{"compound": "orthorhombic NdCr₂B₆ (neodymium chromium boride)", "space_group": "Immm", "method": "r²SCAN", "main component Vzz of the EFG tensor at Cr [×10²¹ V/m²]": 3.65, "Cr-site field-gradient asymmetry parameter": 0.47, "magnitude of the Cr quadrupole coupling constant [MHz]": 13.3, "highest-frequency Cr NQR line [MHz]": 6.86}
{"compound": "orthorhombic TiMoGe (titanium molybdenum germanide)", "space_group": "Pmmn", "method": "r²SCAN", "main component Vzz of the EFG tensor at Ti [×10²¹ V/m²]": -3.34, "Ti-site field-gradient asymmetry parameter": 0.47, "magnitude of the Ti quadrupole coupling constant [MHz]": 19.9, "highest-frequency Ti NQR line [MHz]": 4.18, "main component Vzz of the EFG tensor at Mo [×10²¹ V/m²]": -4.02, "Mo-site field-gradient asymmetry parameter": 0.52}
{"compound": "cubic K₆Hg₂O (potassium mercury oxide)", "space_group": "Fm3̄m", "method": "r²SCAN", "main component Vzz of the EFG tensor at K [×10²¹ V/m²]": -4.12, "K-site field-gradient asymmetry parameter": 0.00, "magnitude of the K quadrupole coupling constant [MHz]": 6.00, "highest-frequency K NQR line [MHz]": 3.00, "main component Vzz of the EFG tensor at Hg [×10²¹ V/m²]": 0.00, "main component Vzz of the EFG tensor at O [×10²¹ V/m²]": 0.00}
{"compound": "YbAlB4", "space_group": "Cmmm", "method": "r²SCAN", "main component Vzz of the EFG tensor at Al [×10²¹ V/m²]": 0.51, "Al-site field-gradient asymmetry parameter": 0.67, "magnitude of the Al quadrupole coupling constant [MHz]": 1.82, "highest-frequency Al NQR line [MHz]": 0.508}
{"compound": "glaserite-type K₃ScV₂O₈", "method": "r²SCAN", "main component Vzz of the EFG tensor at Sc [×10²¹ V/m²]": -0.66, "Sc-site field-gradient asymmetry parameter": 0.00, "magnitude of the Sc quadrupole coupling constant [MHz]": 3.49, "highest-frequency Sc NQR line [MHz]": 0.749, "main component Vzz of the EFG tensor at V [×10²¹ V/m²]": -2.69, "V-site field-gradient asymmetry parameter": 0.00}
{"compound": "LaMgCu10", "space_group": "Pmmm", "method": "r²SCAN", "main component Vzz of the EFG tensor at La [×10²¹ V/m²]": 7.54, "La-site field-gradient asymmetry parameter": 0.12, "magnitude of the La quadrupole coupling constant [MHz]": 37.6, "highest-frequency La NQR line [MHz]": 8.04, "main component Vzz of the EFG tensor at Mg [×10²¹ V/m²]": 1.65, "Mg-site field-gradient asymmetry parameter": 0.05}
{"compound": "hexagonal C₆O₃N₆", "space_group": "P6₃/m", "method": "r2SCAN+rVV10", "main component Vzz of the EFG tensor at O [×10²¹ V/m²]": -15.4, "O-site field-gradient asymmetry parameter": 0.19, "magnitude of the O quadrupole coupling constant [MHz]": 9.56, "highest-frequency O NQR line [MHz]": 2.85}
{"compound": "Na2LiTl3I6", "space_group": "C2/m", "method": "r2SCAN+rVV10", "main component Vzz of the EFG tensor at Na [×10²¹ V/m²]": 0.116, "Na-site field-gradient asymmetry parameter": 0.46, "magnitude of the Na quadrupole coupling constant [MHz]": 0.292, "highest-frequency Na NQR line [MHz]": 0.151, "main component Vzz of the EFG tensor at Li [×10²¹ V/m²]": 0.016, "Li-site field-gradient asymmetry parameter": 0.22}